Computed values

| compound | case | theory | remark | ab-plane electron-phonon resistivity at 300 K [μΩ-cm] | phonon-limited electrical resistivity ρ_c at 300 K [μΩ-cm] | electron-phonon mass enhancement parameter λ | mean free path l_e of conduction electrons at 300 K [nm] | measured |
|---|---|---|---|---|---|---|---|---|
| CaC2-type YC2 | -2% uniaxial strain along [001] | GGA-PBEsol | doubtful | 16.61 | 8.817 | 0.562 | 8.184 | unstrained YC2 (CaC2 type, I4/mmm): resistivity 30 μΩ cm (polycrystal, 293 K, hot-pressed, 3-20% porosity); unstrained YC2 (I4/mmm): resistivity 30 μΩ cm |